DFT results

[vdW-DF-cx] orthorhombic germanium disulfide: cell volume V (Z = 24) = 1821 Å³
[PET-OMat-S (machine-learned potential)] Li2PdP2O7 (Imma): cell volume V = 626.4 Å³, number of atoms in the cell = 48, volume per atom = 13.05 Å³